Formula  Space group  Case  Theory  Remark  Result
rhombohedral ScY2AlN4  R-3m  -  GGA-PBEsol  -  ΔE_f -1.66 eV atom⁻¹
perovskite CsCaH3  Pm-3m  -  r2SCAN + spin-orbit coupling  -  SOC-induced valence-band spin splitting 0.00 meV; linear-in-k valence-band spin-splitting parameter 0.00 eV Å; SOC-induced conduction-band spin splitting 0.00 meV; conduction band spin splitting parameter α_c 0.00 eV Å
orthorhombic Ti6HfV2In3  Cmmm  -  r²SCAN  -  ΔE_f -0.12 eV atom⁻¹
cubic InW4Se8  F-43m  -  r²SCAN  -  calculated band gap 0.42 eV
orthorhombic Pb2CdS2Se  Imm2  +2.25% shear strain between [001] and [100]  GW (G0W0@HSE06)  -  calculated band gap 1.29 eV
orthorhombic Au4InSnBi2  Imma  -  r²SCAN  -  unscreened free-electron (Drude) plasma energy 7.39 eV; smallest principal Drude plasma energy ħω_p 7.18 eV; lowest plasmon energy ħω_pl 9.79 eV; plasmonic quality factor −ε_1/ε_2 at 633 nm 1.3; solar absorptivity of the opaque material 16 %; T_vis of a 10 nm film 16 %
rhombohedral barium bismuth oxide  -  Ba(3d) photoemission peak, reference: barium, in space group 229  r²SCAN  -  core-level binding energy referenced to the VBM 779.29 eV; core-level ΔE_b -1.21 eV; initial-state shift -2.82 eV; relaxation contribution to the binding energy shift 1.60 eV
orthorhombic Zr2ZnN  Cmcm  -  r²SCAN  -  electron-phonon coupling parameter λ_ep 0.64; relative contribution of the three lowest phonon branches to λ 34 %; critical temperature for superconductivity 3.3 K; superconducting Tc from anisotropic theory 3.7 K; McMillan superconducting critical temperature 3.9 K; critical temperature T_c estimated with the Allen–Dynes equation 4.1 K
molybdenite (moly disulfide)  P6_3/mmc  titanium substitutional on molybdenum complexed with a vacancy on the molybdenum sublattice (Ti_Mo–V_Mo)  HSE  Ti_Mo–v_Mo(-3) may not be converged  M_tot (q = -3) 1 Bohr magnetons
P3_121 GeO2(10-11)/P3_121 AlAsO4(01-12) interface  -  -  r2SCAN+rVV10  -  shortest nearest-neighbour distance across the interface 1.71 Å
triclinic C34H30N4O2  P-1  -  r2SCAN+rVV10  -  energy offset between the first and second valence bands 0.05 eV
trigonal K3BiTa2O9  P-3m1  -  r2SCAN shifted to the HSE06 gap  -  index of refraction at 589 nm for light polarized perpendicular to the c-axis 2.18; real part of the refractive index for E ∥ c at 589 nm 2.17
monoclinic Cs3RbCu2As2  Pm  -  LDA  doubtful: it includes the strain energy of another functional's geometry  ΔE_f -0.33 eV atom⁻¹
LuZn2AuTe4  R3m  (11-20) surface  r2SCAN+rVV10  -  surface energy 0.47 J/m²
orthorhombic SrCo2Ga2  Fddd  -  r2SCAN + spin-orbit coupling  -  m_L(Co) with spins along the a direction 0.048 Bohr magnetons; Co orbital moment for magnetization along the b axis 0.059 Bohr magnetons
orthorhombic NbCo4B2  Cmmm  -  r²SCAN  -  compression modulus 256 GPa
C20H30Cl2O2P2Pt  P-1  -  r2SCAN+rVV10  -  electron effective mass m* 4.20 m_0
monoclinic Ba8Pd2Pt  C2/m  -  r²SCAN  -  d_NN(Ba–Pt) 3.09 Å; d_NN(Ba–Pd) 3.14 Å
monoclinic AgAuS2  C2/m  at 600 K  r2SCAN+rVV10  -  lattice contribution to the thermal conductivity parallel to a 0.57 W/mK; phonon thermal conductivity along b 2.7 W/mK; κ_ph ∥ c 1.6 W/mK
monoclinic Y2Cu2P3  C2/m  -  r²SCAN  -  interband ε_2 at 0.5 eV 7.7; interband ε_2 at 0.75 eV 11; interband ε_2 at 1 eV 15; interband ε_2 at 1.25 eV 15; interband ε_2 at 1.5 eV 13; interband ε_2 at 2 eV 17
hexagonal La3BeVS7  P6_3  -  r²SCAN  -  root mean square atomic displacement (La, ∥ c, 298 K) 0.107 Å; square root of the mean-square displacement (MSD) of La along an axis normal to c at 298 K 0.092 Å; root mean square atomic displacement (Be, ∥ c, 298 K) 0.092 Å; square root of the mean-square displacement (MSD) of Be along an axis normal to c at 298 K 0.107 Å; root mean square atomic displacement (V, ∥ c, 298 K) 0.081 Å; square root of the mean-square displacement (MSD) of V along an axis normal to c at 298 K 0.086 Å
monoclinic Ba2TcH7  Cm  -  r²SCAN  -  ε(0) 11.3
hexagonal V2GaN  P6_3/mmc  -  r2SCAN + spin-orbit coupling  -  orbital moment μ_L of V for spins parallel to the c axis -0.010 Bohr magnetons
tetragonal AgZn2GaO4  I-42m  fluorine substitutional on oxygen (F_O)  HSE  -  ε(+/0) − E_v 1.62 eV; E_c − ε(+/0) 0.03 eV